Task: estimate the r²SCAN result for Ba₃Rh₄Zn₂ (C2/m).
Answer: single-crystal elastic constant C46 3.1 GPa

Q: What does r²SCAN give for HfVPt₆ (P4/mmm)?
A: The volume scaling exponent of the magnetic moment is 1.06 and the bulk modulus of elasticity is 248 GPa.